Computed values

[r2SCAN] Ba₃Ge₂S₂ in P2/c: net moment = 0.00 μB per formula unit